We ran PBEsol on NbTa2Mo intermetallic in Fm-3m and found that its wavenumber of the lowest-lying optical phonon at the Brillouin zone centre (negative if imaginary) is 151.7 cm^-1 and its electron mean free path λ (300 K) is 5.642 nm.
We ran r²SCAN on recoil-free γ-ray resonance absorption by tin-119 in Ca8AuSn2 intermetallic in C2/m and found that its Sn Mössbauer isomer shift with respect to CaSnO3 or SnO2 is 1.84 mm/s, its tin quadrupole splitting Δ is -0.52 mm/s, its electric field gradient V_zz at Sn is 5.75 ×10²¹ V/m² and its tin electric field gradient (EFG) asymmetry parameter is 0.79.
When Fe5Ir3 intermetallic in Cmmm is calculated with r²SCAN, the λ at the reflectance dip is 490 nm and the dip reflectance is 51 %.
When BiAs2S4 in P1 is calculated with r2SCAN + SOC (remark: The undoped crystal's own electrons and holes change the coefficient by 10 μV/K or more up to 10¹⁸ per cm³ at 900 K, and the second set's often at heavier doping and lower temperature too. Those values hang on the gap, and on giving electrons and holes the same relaxation time. r2SCAN usually makes a gap too narrow. HSE06 gives these bands a gap of 1.36 eV), the intrinsic carrier concentration at 600 K is 1e+16 cm⁻³ and the intrinsic carrier concentration at 900 K is 6e+17 cm⁻³.
When Hf3Rh5 intermetallic in Pbam is calculated with r²SCAN (remark: metallic, and in good metals electrons carry most of the heat), the K/G is 2.90, the longitudinal sound velocity v_L is 4.76 km/s, the transverse elastic wave velocity v_t is 2.31 km/s, the Debye-averaged speed of sound is 2.60 km/s, the Θ_D is 306 K and the minimum lattice thermal conductivity κ_min is 0.82 W m-1 K-1.
We ran r²SCAN on the barium copper phosphide BaCu8P4 in I4/m and found that its interband part of Im ε(ω) at a photon energy of 3 eV is 14 and its interband part of Im ε(ω) at a photon energy of 5 eV is 6.9.
We ran r²SCAN on the calcium copper silicide CaCuSi2 in Cmcm and found that its atomic volume is 17.5 Å^3/atom.
When the potassium silver yttrium bromide KAgYBr5 in C2/c is calculated with r2SCAN+rVV10 shifted to the HSE06 gap, the n(0) is 1.83, the high-frequency dielectric constant is 3.35, the n(589 nm) is 1.88, the optical birefringence (λ → ∞) is 0.029, the birefringence Δn at 589 nm is 0.035 and the Abbe's number is 26.